Computed values

Sc₄PAsBi₂ (P2/m), pressurized to 1.5 GPa
functional: MACE-MPA-0 (machine-learned potential)
V/N: 23 A^3/atom

Tl₂MoSe₄ (thallium molybdenum selenide) (I4̄2m)
functional: DFT (r2SCAN)
V/N: 34 A^3/atom

Tl₂HgPuCl₆ (thallium mercury plutonium chloride) (R3)
functional: r²SCAN+U
V/N: 38 A^3/atom

V4P3 (Cmcm)
functional: DFT (r2SCAN)
V/N: 13 A^3/atom